Computed values

Within HSE06 + spin-orbit coupling, hole transport in AuSiAs in C2, monoclinic is found to have a maximum power factor divided by relaxation time at 300 K of 23 ×10¹⁰ W/(m K² s), a maximum power factor divided by relaxation time at 600 K of 67 ×10¹⁰ W/(m K² s) and a maximum power factor divided by relaxation time at 900 K of 110 ×10¹⁰ W/(m K² s).
Within HSE06 + spin-orbit coupling, hole transport in ScCuSrTe$_{2}$S in Cmcm, orthorhombic is found to have a maximum power factor divided by relaxation time at 300 K of 5.7 ×10¹⁰ W/(m K² s), a maximum power factor divided by relaxation time at 600 K of 16 ×10¹⁰ W/(m K² s) and a maximum power factor divided by relaxation time at 900 K of 27 ×10¹⁰ W/(m K² s).
CB electrons in Ga$_{3}$CuP$_{2}$Se$_{2}$ in P-4m2, tetragonal was studied in HSE06 + spin-orbit coupling, where its peak τ-scaled power factor σS²/τ at 300 K under the constraint abs(S) ≥ 100 μV K⁻¹ equals 4.9 ×10¹⁰ W/(m K² s) and its peak τ-scaled power factor σS²/τ at 600 K under the constraint abs(S) ≥ 100 μV K⁻¹ equals 23 ×10¹⁰ W/(m K² s).
Within r2SCAN + spin-orbit coupling, electrons in Cu2ZnSnSeS3 in P1 (remark: The undoped crystal's own electrons and holes change the coefficient by 10 μV/K or more up to 10¹⁸ per cm³ at 600 K and up to 10¹⁹ at 900 K, and the second set's often at heavier doping and lower temperature too. Those values hang on the gap, and on giving electrons and holes the same relaxation time. r2SCAN usually makes a gap too narrow. HSE06 gives these bands a gap of 1.16 eV) is found to have a peak τ-scaled power factor σS²/τ at 300 K under the constraint abs(S) ≥ 100 μV K⁻¹ of 1.2 ×10¹⁰ W/(m K² s) and a peak τ-scaled power factor σS²/τ at 600 K under the constraint abs(S) ≥ 100 μV K⁻¹ of 4.2 ×10¹⁰ W/(m K² s).
Within r2SCAN + spin-orbit coupling, hole transport in ordered Cs$_{0.5}$Li$_{0.5}$F in C2/c, monoclinic (remark: The holes are so heavy that they may hop rather than move in bands, which the calculation assumes) is found to have a maximum power factor divided by relaxation time at 300 K of 12 ×10¹⁰ W/(m K² s), a maximum power factor divided by relaxation time at 600 K of 13 ×10¹⁰ W/(m K² s) and a maximum power factor divided by relaxation time at 900 K of 12 ×10¹⁰ W/(m K² s).
Electrons in Cu4SnP10 in R3m was studied in r2SCAN + spin-orbit coupling (remark: The undoped crystal's own electrons and holes change the coefficient by 10 μV/K or more up to 10¹⁹ per cm³ at 900 K, and the second set's often at heavier doping and lower temperature too. Those values hang on the gap, and on giving electrons and holes the same relaxation time. r2SCAN usually makes a gap too narrow. HSE06 gives these bands a gap of 1.04 eV), where its maximum power factor divided by relaxation time at 300 K equals 11 ×10¹⁰ W/(m K² s), its maximum power factor divided by relaxation time at 600 K equals 36 ×10¹⁰ W/(m K² s) and its maximum power factor divided by relaxation time at 900 K equals 62 ×10¹⁰ W/(m K² s).
Within HSE06 + spin-orbit coupling, holes in Rb2O2 in Immm is found to have a maximum power factor divided by relaxation time at 300 K of 6.6 ×10¹⁰ W/(m K² s), a maximum power factor divided by relaxation time at 600 K of 16 ×10¹⁰ W/(m K² s) and a maximum power factor divided by relaxation time at 900 K of 22 ×10¹⁰ W/(m K² s).
Within HSE06 + spin-orbit coupling, CB electrons in TaCoTe$_{2}$ in P3m1, trigonal is found to have a maximum power factor divided by relaxation time at 300 K of 36 ×10¹⁰ W/(m K² s), a maximum power factor divided by relaxation time at 600 K of 72 ×10¹⁰ W/(m K² s) and a maximum power factor divided by relaxation time at 900 K of 88 ×10¹⁰ W/(m K² s).
Within r2SCAN + spin-orbit coupling, hole transport in ZnCu$_{2}$SiSe$_{2}$S$_{2}$ in Fmm2, orthorhombic is found to have a peak τ-scaled power factor σS²/τ at 300 K under the constraint abs(S) ≥ 100 μV K⁻¹ of 18 ×10¹⁰ W/(m K² s).
Hole transport in TaZn$_{2}$N$_{3}$ in Cmc2$_{1}$, orthorhombic was studied in r2SCAN + spin-orbit coupling, where its maximum power factor divided by relaxation time at 300 K equals 10 ×10¹⁰ W/(m K² s), its maximum power factor divided by relaxation time at 600 K equals 22 ×10¹⁰ W/(m K² s) and its maximum power factor divided by relaxation time at 900 K equals 32 ×10¹⁰ W/(m K² s).
Within r2SCAN + spin-orbit coupling, hole transport in ordered Hg$_{0.5}$Zn$_{0.5}$Se in Cm, monoclinic (remark: The undoped crystal's own electrons and holes change the coefficient by 10 μV/K or more up to 10¹⁸ per cm³ at 600 K and up to 10¹⁹ at 900 K, and the second set's often at heavier doping and lower temperature too. Those values, of which some even have their sign reversed, hang on the gap, and on giving electrons and holes the same relaxation time. r2SCAN usually makes a gap too narrow. HSE06 gives these bands a gap of 0.84 eV) is found to have a peak τ-scaled power factor σS²/τ at 300 K under the constraint abs(S) ≥ 100 μV K⁻¹ of 5.6 ×10¹⁰ W/(m K² s) and a peak τ-scaled power factor σS²/τ at 600 K under the constraint abs(S) ≥ 100 μV K⁻¹ of 23 ×10¹⁰ W/(m K² s).
Hole transport in HgAsP in P3m1, trigonal was studied in r2SCAN + spin-orbit coupling (remark: The undoped crystal's own electrons and holes change the coefficient by 10 μV/K or more up to 10¹⁹ per cm³ at 600 K and up to 10¹⁹ at 900 K, and the second set's often at heavier doping and lower temperature too. Those values, of which some even have their sign reversed, hang on the gap, and on giving electrons and holes the same relaxation time. r2SCAN usually makes a gap too narrow. HSE06 gives these bands a gap of 0.61 eV), where its maximum power factor divided by relaxation time at 300 K equals 20 ×10¹⁰ W/(m K² s), its maximum power factor divided by relaxation time at 600 K equals 40 ×10¹⁰ W/(m K² s) and its maximum power factor divided by relaxation time at 900 K equals 82 ×10¹⁰ W/(m K² s).
Within HSE06 + spin-orbit coupling, CB electrons in rubidium fluosilicate in Fm-3m, cubic is found to have a maximum power factor divided by relaxation time at 300 K of 3.1 ×10¹⁰ W/(m K² s), a maximum power factor divided by relaxation time at 600 K of 8.5 ×10¹⁰ W/(m K² s) and a maximum power factor divided by relaxation time at 900 K of 16 ×10¹⁰ W/(m K² s).
Within r2SCAN + spin-orbit coupling, CB electrons in Li$_{3}$TeO$_{4}$H in P2$_{1}$/m, monoclinic is found to have a maximum power factor divided by relaxation time at 300 K of 12 ×10¹⁰ W/(m K² s), a maximum power factor divided by relaxation time at 600 K of 24 ×10¹⁰ W/(m K² s) and a maximum power factor divided by relaxation time at 900 K of 34 ×10¹⁰ W/(m K² s).
Holes in Sc2MoO6 in P42/mnm was studied in HSE06 + spin-orbit coupling, where its maximum power factor divided by relaxation time at 300 K equals 6.1 ×10¹⁰ W/(m K² s), its maximum power factor divided by relaxation time at 600 K equals 16 ×10¹⁰ W/(m K² s) and its maximum power factor divided by relaxation time at 900 K equals 25 ×10¹⁰ W/(m K² s).
Within r2SCAN + spin-orbit coupling, electrons in BaSrTiO4 in I4mm is found to have a maximum power factor divided by relaxation time at 300 K of 9.0 ×10¹⁰ W/(m K² s), a maximum power factor divided by relaxation time at 600 K of 17 ×10¹⁰ W/(m K² s) and a maximum power factor divided by relaxation time at 900 K of 25 ×10¹⁰ W/(m K² s).
Within HSE06 + spin-orbit coupling, CB electrons in Ga$_{2}$AuAgTe$_{4}$ in I-4, tetragonal is found to have a peak τ-scaled power factor σS²/τ at 600 K under the constraint abs(S) ≥ 100 μV K⁻¹ of 2.5 ×10¹⁰ W/(m K² s) and a peak τ-scaled power factor σS²/τ at 900 K under the constraint abs(S) ≥ 100 μV K⁻¹ of 6.1 ×10¹⁰ W/(m K² s).
Hole transport in In$_{6}$Ba$_{4}$O$_{13}$ in Iba2, orthorhombic was studied in r2SCAN + spin-orbit coupling (remark: The undoped crystal's own electrons and holes change the coefficient by 10 μV/K or more up to 10¹⁸ per cm³ at 900 K, and the second set's often at heavier doping and lower temperature too. Those values hang on the gap, and on giving electrons and holes the same relaxation time. r2SCAN usually makes a gap too narrow. HSE06 gives these bands a gap of 1.65 eV), where its maximum power factor divided by relaxation time at 300 K equals 5.6 ×10¹⁰ W/(m K² s), its maximum power factor divided by relaxation time at 600 K equals 11 ×10¹⁰ W/(m K² s) and its maximum power factor divided by relaxation time at 900 K equals 15 ×10¹⁰ W/(m K² s).
Within r2SCAN + spin-orbit coupling, hole transport in ZnY$_{2}$O$_{4}$ in C2/m, monoclinic is found to have a maximum power factor divided by relaxation time at 300 K of 6.1 ×10¹⁰ W/(m K² s) and a maximum power factor divided by relaxation time at 600 K of 12 ×10¹⁰ W/(m K² s).
Holes in YSiTe3 in P-31m was studied in r2SCAN + spin-orbit coupling (remark: The undoped crystal's own electrons and holes change the coefficient by 10 μV/K or more up to 10¹⁸ per cm³ at 900 K, and the second set's often at heavier doping and lower temperature too. Those values hang on the gap, and on giving electrons and holes the same relaxation time. r2SCAN usually makes a gap too narrow. HSE06 gives these bands a gap of 1.21 eV), where its maximum power factor divided by relaxation time at 300 K equals 8.7 ×10¹⁰ W/(m K² s), its maximum power factor divided by relaxation time at 600 K equals 23 ×10¹⁰ W/(m K² s) and its maximum power factor divided by relaxation time at 900 K equals 33 ×10¹⁰ W/(m K² s).
Electrons in LaP7 in P21/c was studied in HSE06 + spin-orbit coupling, where its maximum power factor divided by relaxation time at 300 K equals 8.2 ×10¹⁰ W/(m K² s), its maximum power factor divided by relaxation time at 600 K equals 20 ×10¹⁰ W/(m K² s) and its maximum power factor divided by relaxation time at 900 K equals 30 ×10¹⁰ W/(m K² s).
CB electrons in Pt$_{4}$Zr$_{3}$Sb$_{4}$ in I-42m, tetragonal was studied in r2SCAN + spin-orbit coupling (remark: The undoped crystal's own electrons and holes change the coefficient by 10 μV/K or more up to 10¹⁸ per cm³ at 900 K, and the second set's often at heavier doping and lower temperature too. Those values hang on the gap, and on giving electrons and holes the same relaxation time. HSE06 gives these bands a gap of 1.31 eV), where its peak τ-scaled power factor σS²/τ at 300 K under the constraint abs(S) ≥ 100 μV K⁻¹ equals 8.3 ×10¹⁰ W/(m K² s).
CB electrons in zirconium phosphite in P-3, trigonal was studied in r2SCAN + spin-orbit coupling, where its maximum power factor divided by relaxation time at 300 K equals 5.7 ×10¹⁰ W/(m K² s), its maximum power factor divided by relaxation time at 600 K equals 19 ×10¹⁰ W/(m K² s) and its maximum power factor divided by relaxation time at 900 K equals 32 ×10¹⁰ W/(m K² s).
Within HSE06 + spin-orbit coupling, hole transport in dicopper oxide in Fd-3m, cubic is found to have a maximum power factor divided by relaxation time at 300 K of 10 ×10¹⁰ W/(m K² s), a maximum power factor divided by relaxation time at 600 K of 31 ×10¹⁰ W/(m K² s) and a maximum power factor divided by relaxation time at 900 K of 54 ×10¹⁰ W/(m K² s).
Within r2SCAN + spin-orbit coupling, hole transport in Na$_{2}$P$_{2}$S$_{6}$ in P2$_{1}$/m, monoclinic is found to have a maximum power factor divided by relaxation time at 300 K of 13 ×10¹⁰ W/(m K² s), a maximum power factor divided by relaxation time at 600 K of 18 ×10¹⁰ W/(m K² s) and a maximum power factor divided by relaxation time at 900 K of 19 ×10¹⁰ W/(m K² s).
Within r2SCAN + spin-orbit coupling, hole transport in GaSiO$_{3}$ in P-31m, trigonal is found to have a peak τ-scaled power factor σS²/τ at 300 K under the constraint abs(S) ≥ 100 μV K⁻¹ of 5.2 ×10¹⁰ W/(m K² s) and a peak τ-scaled power factor σS²/τ at 600 K under the constraint abs(S) ≥ 100 μV K⁻¹ of 23 ×10¹⁰ W/(m K² s).
CB electrons in WMgCa$_{2}$N$_{4}$ in Pmn2$_{1}$, orthorhombic was studied in HSE06 + spin-orbit coupling, where its maximum power factor divided by relaxation time at 300 K equals 8.6 ×10¹⁰ W/(m K² s), its maximum power factor divided by relaxation time at 600 K equals 19 ×10¹⁰ W/(m K² s) and its maximum power factor divided by relaxation time at 900 K equals 30 ×10¹⁰ W/(m K² s).
Within r2SCAN + spin-orbit coupling, CB electrons in CsAs$_{3}$O$_{8}$ in C2/c, monoclinic is found to have a maximum power factor divided by relaxation time at 300 K of 2.9 ×10¹⁰ W/(m K² s), a maximum power factor divided by relaxation time at 600 K of 7.9 ×10¹⁰ W/(m K² s) and a maximum power factor divided by relaxation time at 900 K of 14 ×10¹⁰ W/(m K² s).
Within HSE06 + spin-orbit coupling, CB electrons in PdSrBaO$_{3}$ in C2/m, monoclinic is found to have a maximum power factor divided by relaxation time at 300 K of 26 ×10¹⁰ W/(m K² s), a maximum power factor divided by relaxation time at 600 K of 51 ×10¹⁰ W/(m K² s) and a maximum power factor divided by relaxation time at 900 K of 74 ×10¹⁰ W/(m K² s).
CB electrons in HgAg$_{2}$SiSe$_{2}$S$_{2}$ in C2, monoclinic was studied in HSE06 + spin-orbit coupling, where its peak τ-scaled power factor σS²/τ at 600 K under the constraint abs(S) ≥ 100 μV K⁻¹ equals 4.7 ×10¹⁰ W/(m K² s) and its peak τ-scaled power factor σS²/τ at 900 K under the constraint abs(S) ≥ 100 μV K⁻¹ equals 10 ×10¹⁰ W/(m K² s).
Hole transport in NaCsS in P4/nmm, tetragonal was studied in HSE06 + spin-orbit coupling, where its maximum power factor divided by relaxation time at 300 K equals 9.2 ×10¹⁰ W/(m K² s), its maximum power factor divided by relaxation time at 600 K equals 26 ×10¹⁰ W/(m K² s) and its maximum power factor divided by relaxation time at 900 K equals 34 ×10¹⁰ W/(m K² s).
Electrons in YSc5N6 in C2/m was studied in HSE06 + spin-orbit coupling, where its maximum power factor divided by relaxation time at 300 K equals 10 ×10¹⁰ W/(m K² s), its maximum power factor divided by relaxation time at 600 K equals 27 ×10¹⁰ W/(m K² s) and its maximum power factor divided by relaxation time at 900 K equals 48 ×10¹⁰ W/(m K² s).